Simulation summary

Q: What does r²SCAN give for SrCu₄Sn₂ (I4/mcm, tetragonal)?
A: The unit cell volume is 518.2 Å³ and the number of formula units Z is 4.

Task: estimate the r²SCAN result for RaPtP (P213).
Answer: conventional cell volume 297.1 Å³, number of atoms in the cell 12 and volume per atom 24.76 Å³

Q: What does GGA-PBEsol give for La₂MnZnN (P4/mmm, tetragonal)?
A: The unit cell volume is 100.0 Å³, the number of atoms in the cell is 5 and the volume per atom is 20.01 Å³.

Task: estimate the HSE result for La₇YCu₁₆O₃₂ (C2, monoclinic).
Answer: volume of the conventional unit cell 1328 Å³, number of atoms in the cell 112 and volume per atom 11.86 Å³

Task: estimate the GGA-PBEsol result for cristobalite-type BAsO₄ (I4̄, tetragonal).
Answer: unit cell volume 139.3 Å³ and number of formula units Z 2

Task: estimate the LDA result for BiSb₃Se₄Te₂ (Cm, monoclinic).
Answer: cell volume (Z = 2) 557.3 Å³ and volume per atom 27.87 Å³

Q: What does r2SCAN+rVV10 give for Tl₂InBr₃ (Cmcm, orthorhombic)?
A: The cell volume V is 774.7 Å³ and the number of formula units Z is 4.

Task: estimate the r2SCAN+U result for BaSrFe₄O₈ (P3̄1m, trigonal).
Answer: volume of the conventional unit cell 208.5 Å³, number of formula units Z 1 and volume per atom 14.89 Å³

Q: What does r2SCAN+rVV10 give for HgInAlTe2Se2 (P1)?
A: The unit cell volume (Z = 1) is 211.1 Å³ and the volume per atom is 30.16 Å³.

Q: What does LDA give for PrOCl (P4/nmm, tetragonal)?
A: The unit-cell volume (Z = 2) is 102.5 Å³.

Q: What does r2SCAN+rVV10 give for double perovskite Cs2AgInF6 (Fm-3m)?
A: The conventional cell volume is 726.0 Å³ and the number of formula units Z is 4.

Q: What does r²SCAN give for ScTi₂N₃ (Immm, orthorhombic)?
A: The cell volume V (Z = 2) is 120.2 Å³.

Q: What does r²SCAN give for Ba₂PN₃ (Cmcm, orthorhombic)?
A: The unit-cell volume (Z = 4) is 414.2 Å³.

Task: estimate the r2SCAN+rVV10 result for Mn₄FeCoAl₂ (P4̄m2, tetragonal).
Answer: cell volume 101.6 Å³ and number of formula units Z 1

Q: What does GGA-PBEsol give for Ca₄Zn₂N₂AsP (Pm, monoclinic)?
A: The cell volume V (10 atoms) is 186.6 Å³.

Q: What does r²SCAN give for TaV3Ir2Co4 (Amm2)?
A: The volume of the conventional unit cell is 250.7 Å³ and the number of atoms in the cell is 20.

Task: estimate the HSE result for RbCs5P2 (P3m1).
Answer: volume of the conventional unit cell 367.2 Å³ and number of formula units Z 1

Q: What does SevenNet-l3i5 (machine-learned potential) give for FeCo₂Pd₃ (Cm, monoclinic) (remark: doubtful)?
A: The unit cell volume (Z = 2) is 162.5 Å³.

Q: What does AM05 give for ZnTaNi2 (P4/mmm)?
A: The unit cell volume is 50.59 Å³, the number of formula units Z is 1 and the volume per atom is 12.65 Å³.

Q: What does GGA-PBEsol give for MgCd₂S₂Te (Imm2, orthorhombic)?
A: The conventional cell volume (Z = 2) is 323.4 Å³.

Q: What does SOGGA give for Pd4Co5 (I4/mmm)?
A: The unit cell volume is 221.2 Å³ and the number of formula units Z is 2.

Q: What does LDA give for LaZn₂Al₂ (P4/mmm, tetragonal)?
A: The unit cell volume (5 atoms) is 93.50 Å³.

Task: estimate the r2SCAN-L result for C15 CaAl2 (Fd-3m).
Answer: conventional cell volume 497.5 Å³ and number of atoms in the cell 24

Task: estimate the r²SCAN result for Sc2WC2 (C2/c).
Answer: unit cell volume (20 atoms) 279.8 Å³

Task: estimate the PBE0 result for Tl₂CdSnSe₄ (I4̄2m, tetragonal).
Answer: unit cell volume 466.1 Å³ and number of formula units Z 2

Task: estimate the PET-MAD-S 1.6 (machine-learned potential) result for CuTaN₂ (I4₁/amd, tetragonal).
Answer: volume of the conventional unit cell 173.5 Å³, number of formula units Z 4 and volume per atom 10.84 Å³

Q: What does HSE give for LiLa₂BiO₆ (P2₁/c, monoclinic)?
A: The cell volume V (Z = 2) is 273.6 Å³.

Task: estimate the HSE result for TiNbIr₆ (P4/mmm, tetragonal).
Answer: unit-cell volume 114.8 Å³ and number of atoms in the cell 8

Task: estimate the GGA-PBEsol result for Zr8C5N (Immm).
Answer: volume of the conventional unit cell (28 atoms) 402.7 Å³ and volume per atom 14.38 Å³

Q: What does GGA-PBE give for ScYGaN₃ (P3m1, trigonal)?
A: The volume of the conventional unit cell (Z = 1) is 72.37 Å³.

Q: What does vdW-DF2 give for NaBaCoH₆ (F4̄3m, cubic)?
A: The unit cell volume (Z = 4) is 459.0 Å³ and the volume per atom is 12.75 Å³.

Q: What does r²SCAN give for NbCoGe (Pnma)?
A: The cell volume V (12 atoms) is 167.0 Å³.